r2SCAN+rVV10 run on AlS₂Sn [P3m1] finished: mean Bader charge (Al) = 2.38 e, mean Bader charge (Sn) = 0.56 e, mean Bader charge (S) = -1.47 e
DFT (r2SCAN) run on AlPt₁₂Sn₃ [P4/mmm] finished: colour CIELAB (L*) = 83, colour CIELAB (a*) = -2, colour CIELAB (b*) = 1, colour CIELAB (C*) = 2
DFT (r2SCAN) run on PdY₂Zn₁₆ [R3m], (01-11) surface finished: surface energy = 1.26 J/m2
r2SCAN+rVV10 run on SeTe₃Zr₂ [P-3m1] (remark: metallic, and in good metals electrons carry most of the heat) finished: bulk over shear modulus = 1.39, longitudinal sound speed = 3.00 km/s, transverse sound speed = 1.82 km/s, mean sound speed = 2.01 km/s, Debye temperature = 193 K, minimum lattice thermal conductivity = 0.38 W/(m K)
hybrid DFT (HSE06) run on HfO₆P₂ [P2₁] finished: calculated least direct gap = 6.58 eV, calculated band gap with spin-orbit coupling = 6.44 eV
DFT (r2SCAN) run on FeHfRuSc [F-43m] finished: electrons per atom (filled shells, Sc 3d) = 1.9, band centre from the Fermi level (filled shells, Sc 3d) = -1.83 eV, electrons per atom (filled shells, Hf 5d) = 3.0, band centre from the Fermi level (filled shells, Hf 5d) = -2.09 eV, electrons per atom (filled shells, Fe 3d) = 7.0, band centre from the Fermi level (filled shells, Fe 3d) = -1.06 eV
r2SCAN+rVV10 run on C₇H₆Cl₂O₃S [P-1] finished: elastic constant (C24) = -7.0 GPa, elastic constant (C25) = -3.8 GPa, elastic constant (C26) = 1.2 GPa, elastic constant (C34) = -4.0 GPa, elastic constant (C35) = -1.7 GPa, elastic constant (C36) = 3.5 GPa
DFT (PBEsol) run on Al2InGaP3Sb [Amm2] finished: formation energy = -0.32 eV/atom
hybrid DFT (HSE06) run on SrRh2B2N [I4/mmm], at 5 GPa finished: volume = 12.1 Å³/atom
DFT (r2SCAN) run on BaHfO₆W [Cmmm] finished: formation energy = -2.86 eV/atom
DFT (LDA) run on PbSeSnTe₃Zn₂ [Pm] finished: lowest optical phonon at the zone centre (negative if imaginary) = 30.93 cm⁻¹
r2SCAN+rVV10 run on Si₃Ge (112) [diamond structure (110)]/Ga₂AsP (112) [zincblende (110)] heterointerface (remark: not checked against measurements) finished: valence offset (film less substrate) = 0.27 eV, conduction offset (film less substrate) = -0.66 eV
DFT (PBEsol) run on AlHfPd₂ [P4/mmm] finished: density of states within about 0.2 eV of the Fermi level = 0.675 states/eV per atom, mean Fermi velocity = 4.573 10⁵ m/s, shear modulus (Hill average) = 42.23 GPa, Young's modulus (Hill average) = 116.8 GPa, elastic constant C11 = 173.1 GPa, elastic constant C12 = 157.8 GPa
hybrid DFT (HSE06) run on tin ditelluride [Pa-3], (110) surface, 5.3 Å thick film finished: calculated band gap = 1.41 eV
HSE06+D3(BJ) run on Zr2SnAsTe2 [P-4m2] finished: density of states within about 0.2 eV of the Fermi level = 0.274 states/eV per atom
r2SCAN+rVV10 run on GeNi₅ [C2/m], (100) surface, 7.4 Å thick film finished: magnetic moment = 0.42 μB/atom
HSE03 run on NiRuAl3 [Cmme], 2 + 2 superlattice finished: volume = 13.1 Å³/atom
r2SCAN+U run on Na₃O₆Ti₂V [P-1] finished: electron mass (at 17° from [11−1]) = 15 m_e, electron mass (at 2° from [1−11]) = 22 m_e, electron mass (at 13° from [011]) = 43 m_e
DFT (r2SCAN) run on Ti2W [P-3m1], (10-10) surface finished: work function = 3.40 eV
r2SCAN+rVV10 run on CaSe₄Sn₃ [Pm-3m] finished: density = 5.55 g/cm³, energy above competing phases = 34 meV/atom, cohesive energy = 3.84 eV/atom, states at Fermi level = 0.01 per eV per atom
r2SCAN+rVV10 run on LiBaScCl6 [P-31c] finished: formation energy = -2.56 eV/atom
DFT (r2SCAN) run on Cu3POSe3 [Cm] finished: elastic constant (C44) = 34.1 GPa, elastic constant (C55) = 29.6 GPa, elastic constant (C66) = 12.3 GPa, elastic constant (C15) = -7.0 GPa, elastic constant (C25) = -14.2 GPa, elastic constant (C35) = -9.5 GPa
r2SCAN shifted to the HSE06 gap + spin-orbit coupling run on GaHgInTe₄ [I-4] finished: calculated onset above band gap = 0.14 eV, onset of direct absorption at 10 per μm = 2.17 eV, direct absorption at 589 nm = 8.4 per μm, efficiency of an ideal solar cell 0.5 μm thick by direct absorption = 29.0 %
DFT (r2SCAN) run on Sr8Pd3Ag2 [Cmmm] finished: field gradient Vzz (Ag) = -1.47 ×10²¹ V/m², field gradient's asymmetry (Ag) = 0.22
DFT (r2SCAN) run on Ca₃MgPt₈ [R3m] finished: interband ε2 (0.5 eV) = 80, interband ε2 (0.75 eV) = 45, interband ε2 (1 eV) = 31, interband ε2 (1.25 eV) = 37, interband ε2 (1.5 eV) = 23, interband ε2 (2 eV) = 17
BEEF-vdW run on Cr₃S₄ [R-3] (remark: doubtful: it includes the strain energy of another functional's geometry) finished: formation energy = -0.66 eV/atom [expt.: Cr3S4 (brezinaite, C2/m): formation enthalpy = -0.8872 eV/atom (298.15 K)]
DFT (r2SCAN) run on Sc2MgTiB4N2 [R-3m], spin-orbit: if heavy finished: phonon-limited resistivity at 300 K along the best direction in r2SCAN, with any correction for spin-orbit coupling = 7.61 μΩ cm, ratio of the highest to the lowest resistivity by direction in r2SCAN, with any correction for spin-orbit coupling = 17.40, phonon-limited resistivity at 77 K by Ziman's formula in r2SCAN, with any correction for spin-orbit coupling = 0.27 μΩ cm, rise of the phonon-limited resistivity with temperature at 300 K = 0.576 % per K, Drude lifetime of the electrons at 300 K in r2SCAN, with any correction for spin-orbit coupling = 48.7 fs, plasma energy in r2SCAN, with any correction for spin-orbit coupling = 3.01 eV
DFT (r2SCAN) run on Ga₃RuY₂ [R-3m] finished: shear modulus = 60.3 GPa, Young's modulus = 153 GPa, Poisson ratio = 0.27, density = 7.29 g/cm³, hydrostatic bulk modulus = 109 GPa, universal anisotropy index = 0.20
AM05 run on gamma-titanium aluminide finished: bulk modulus = 122 GPa [expt.: TiAl (γ, P4/mmm): bulk modulus = 111 GPa]
derived from diffusion Monte Carlo on cohesion (with LDA's fixed nodes) and from the RPA on formation and cohesion (on r2SCAN's orbitals) run on As₂Te₅ [Fdd2] finished: shortfall of the RPA's cohesive energy = 0.07 eV per atom
DFT (r2SCAN) run on BaNb₂O₆Sr [P4/mmm] finished: wavelength (dip in reflectance) = 520 nm, reflectance (dip in reflectance) = 0.0 %
DFT (r2SCAN) run on AsBa₂GaSn [P2₁/m] finished: lattice constant a = 7.994 Å, lattice constant b = 4.630 Å, lattice constant c = 10.22 Å, density = 4.949 g/cm³, mean distance to the nearest neighbour = 2.778 Å, β of the conventional cell = 107.4 °